First-principles data

Sr₂CaSi₆ (P6/mmm, hexagonal) / DFT-r2SCAN (remark: elastically unstable) / single-crystal elastic constant C11 61.3 GPa / single-crystal elastic constant C12 85.4 GPa / single-crystal elastic constant C13 34.2 GPa / single-crystal elastic constant C33 90.3 GPa / single-crystal elastic constant C44 42.7 GPa
tantala (Ta₂O₅) (C2/m, monoclinic) / DFT-r2SCAN / single-crystal elastic constant C11 187 GPa / single-crystal elastic constant C12 120 GPa / single-crystal elastic constant C13 85.0 GPa / single-crystal elastic constant C22 230 GPa / single-crystal elastic constant C23 73.9 GPa / single-crystal elastic constant C33 98.3 GPa
Sc4Te4Se (C2/m) / r2SCAN+rVV10 / single-crystal elastic constant C44 33.6 GPa / single-crystal elastic constant C55 38.7 GPa / single-crystal elastic constant C66 46.5 GPa / single-crystal elastic constant C15 -1.0 GPa / single-crystal elastic constant C25 -7.7 GPa / single-crystal elastic constant C35 14.7 GPa
Sc₃HfZr (C2/m, monoclinic) / DFT-r2SCAN / single-crystal elastic constant C46 4.5 GPa
calcium stannate (CaSnO₃) (Cmcm, orthorhombic) / DFT-r2SCAN / single-crystal elastic constant C11 365 GPa / single-crystal elastic constant C12 64.4 GPa / single-crystal elastic constant C13 50.6 GPa / single-crystal elastic constant C22 228 GPa / single-crystal elastic constant C23 111 GPa / single-crystal elastic constant C33 309 GPa
Re₂Co₂₁B₆ (Fm3̄m, cubic) / DFT-r2SCAN / single-crystal elastic constant C11 391 GPa / single-crystal elastic constant C12 202 GPa / single-crystal elastic constant C44 128 GPa
Cr₂ZrTe₄ (C2/m, monoclinic) / r2SCAN+rVV10 / single-crystal elastic constant C46 4.1 GPa
BaRuF₆ (P1̄, triclinic) / DFT-r2SCAN / single-crystal elastic constant C11 63.8 GPa / single-crystal elastic constant C12 32.7 GPa / single-crystal elastic constant C13 32.0 GPa / single-crystal elastic constant C22 69.0 GPa / single-crystal elastic constant C23 31.0 GPa / single-crystal elastic constant C33 61.0 GPa
CoSnS (P2₁/c, monoclinic) / DFT-r2SCAN / single-crystal elastic constant C44 84.0 GPa / single-crystal elastic constant C55 69.8 GPa / single-crystal elastic constant C66 96.7 GPa / single-crystal elastic constant C15 17.5 GPa / single-crystal elastic constant C25 -17.9 GPa / single-crystal elastic constant C35 -20.8 GPa
palladium ditelluride (PdTe₂) (Pnma, orthorhombic) / r2SCAN+rVV10 / single-crystal elastic constant C44 28.9 GPa / single-crystal elastic constant C55 33.4 GPa / single-crystal elastic constant C66 26.8 GPa
A15 Mo₃Pt (Pm3̄n, cubic) / DFT-r2SCAN / single-crystal elastic constant C11 513 GPa / single-crystal elastic constant C12 168 GPa / single-crystal elastic constant C44 51.7 GPa
Ti4AlC2Sb (P-6m2) / DFT-r2SCAN / single-crystal elastic constant C11 275 GPa / single-crystal elastic constant C12 94.6 GPa / single-crystal elastic constant C13 72.7 GPa / single-crystal elastic constant C33 277 GPa / single-crystal elastic constant C44 105 GPa
C₈H₁₈Cl₂N₂O₂Zn (P1̄, triclinic) / r2SCAN+rVV10 / single-crystal elastic constant C45 0.8 GPa / single-crystal elastic constant C46 0.4 GPa / single-crystal elastic constant C56 -2.8 GPa
C₄₀H₂₆Br₂ (C2, monoclinic) / r2SCAN+rVV10 / single-crystal elastic constant C44 4.6 GPa / single-crystal elastic constant C55 4.3 GPa / single-crystal elastic constant C66 3.3 GPa / single-crystal elastic constant C15 -3.6 GPa / single-crystal elastic constant C25 0.8 GPa / single-crystal elastic constant C35 -0.4 GPa
titanium monosulfide (TiS) (Pnma, orthorhombic) / DFT-r2SCAN / single-crystal elastic constant C11 234 GPa / single-crystal elastic constant C12 99.8 GPa / single-crystal elastic constant C13 124 GPa / single-crystal elastic constant C22 218 GPa / single-crystal elastic constant C23 66.0 GPa / single-crystal elastic constant C33 180 GPa
Mn₃SnO₈ (P6₃mc, hexagonal) / r2SCAN+U / single-crystal elastic constant C11 288 GPa / single-crystal elastic constant C12 92.6 GPa / single-crystal elastic constant C13 88.6 GPa / single-crystal elastic constant C33 203 GPa / single-crystal elastic constant C44 61.1 GPa
Rh₂Zn (Cm, monoclinic) / DFT-r2SCAN / single-crystal elastic constant C46 10.6 GPa
BaAuSb₃ (P2₁/m, monoclinic) / r2SCAN+rVV10 / single-crystal elastic constant C44 19.2 GPa / single-crystal elastic constant C55 29.7 GPa / single-crystal elastic constant C66 17.6 GPa / single-crystal elastic constant C15 6.2 GPa / single-crystal elastic constant C25 11.5 GPa / single-crystal elastic constant C35 -1.6 GPa
La₅MgIn₆ (Immm, orthorhombic) / DFT-r2SCAN / single-crystal elastic constant C11 80.9 GPa / single-crystal elastic constant C12 47.1 GPa / single-crystal elastic constant C13 16.8 GPa / single-crystal elastic constant C22 67.9 GPa / single-crystal elastic constant C23 35.0 GPa / single-crystal elastic constant C33 91.6 GPa
Li2CuSn (F-43m) / DFT-r2SCAN / single-crystal elastic constant C11 81.9 GPa / single-crystal elastic constant C12 46.0 GPa / single-crystal elastic constant C44 58.7 GPa
BaAlGeF (P4/nmm, tetragonal) / DFT-r2SCAN / single-crystal elastic constant C11 105 GPa / single-crystal elastic constant C12 28.5 GPa / single-crystal elastic constant C13 35.9 GPa / single-crystal elastic constant C33 75.1 GPa / single-crystal elastic constant C44 32.8 GPa / single-crystal elastic constant C66 30.3 GPa
C₉H₁₅NO₂ (P1, triclinic) / r2SCAN+rVV10 / single-crystal elastic constant C44 3.9 GPa / single-crystal elastic constant C55 6.1 GPa / single-crystal elastic constant C66 2.8 GPa / single-crystal elastic constant C14 -0.5 GPa / single-crystal elastic constant C15 5.1 GPa / single-crystal elastic constant C16 -2.1 GPa
Ag₂SnSe₂S (Cmc2₁, orthorhombic) / r2SCAN+rVV10 and r2SCAN / single-crystal elastic constant C44 9.6 GPa / single-crystal elastic constant C55 10.9 GPa / single-crystal elastic constant C66 10.1 GPa
BiMoO4F (C2/m) / DFT-r2SCAN / single-crystal elastic constant C11 58.6 GPa / single-crystal elastic constant C12 21.4 GPa / single-crystal elastic constant C13 38.4 GPa / single-crystal elastic constant C22 151 GPa / single-crystal elastic constant C23 17.5 GPa / single-crystal elastic constant C33 83.0 GPa
Rh₄In₃Sn (I4/mmm, tetragonal) / DFT-r2SCAN / single-crystal elastic constant C11 245 GPa / single-crystal elastic constant C12 118 GPa / single-crystal elastic constant C13 148 GPa / single-crystal elastic constant C33 212 GPa / single-crystal elastic constant C44 76.2 GPa / single-crystal elastic constant C66 82.6 GPa
BaSrPt₂Ga₄ (Amm2, orthorhombic) / DFT-r2SCAN / single-crystal elastic constant C44 14.9 GPa / single-crystal elastic constant C55 22.7 GPa / single-crystal elastic constant C66 50.2 GPa
BaIn₄ (P1̄, triclinic) / DFT-r2SCAN / single-crystal elastic constant C11 72.5 GPa / single-crystal elastic constant C12 32.1 GPa / single-crystal elastic constant C13 21.1 GPa / single-crystal elastic constant C22 42.7 GPa / single-crystal elastic constant C23 24.8 GPa / single-crystal elastic constant C33 79.8 GPa
CsAlTe3 (P21/c) / r2SCAN+rVV10 / single-crystal elastic constant C11 20.0 GPa / single-crystal elastic constant C12 9.2 GPa / single-crystal elastic constant C13 8.9 GPa / single-crystal elastic constant C22 23.0 GPa / single-crystal elastic constant C23 10.7 GPa / single-crystal elastic constant C33 19.6 GPa
Ti₂PdZn₂ (Cmmm, orthorhombic) / DFT-r2SCAN / single-crystal elastic constant C11 234 GPa / single-crystal elastic constant C12 81.6 GPa / single-crystal elastic constant C13 90.1 GPa / single-crystal elastic constant C22 271 GPa / single-crystal elastic constant C23 48.0 GPa / single-crystal elastic constant C33 222 GPa
hexagonal sodium bismuthide (P6₃/mmc, hexagonal) / r2SCAN+rVV10 / single-crystal elastic constant C11 43.0 GPa / single-crystal elastic constant C12 14.0 GPa / single-crystal elastic constant C13 3.9 GPa / single-crystal elastic constant C33 47.0 GPa / single-crystal elastic constant C44 8.6 GPa
C₈H₁₀BrNO (P1̄, triclinic) / r2SCAN+rVV10 / single-crystal elastic constant C24 -6.5 GPa / single-crystal elastic constant C25 2.5 GPa / single-crystal elastic constant C26 6.3 GPa / single-crystal elastic constant C34 -10.4 GPa / single-crystal elastic constant C35 2.0 GPa / single-crystal elastic constant C36 -4.8 GPa
NiAs-type MgTe (P63/mmc) / r2SCAN+rVV10 / single-crystal elastic constant C11 88.2 GPa / single-crystal elastic constant C12 38.5 GPa / single-crystal elastic constant C13 27.6 GPa / single-crystal elastic constant C33 103 GPa / single-crystal elastic constant C44 21.5 GPa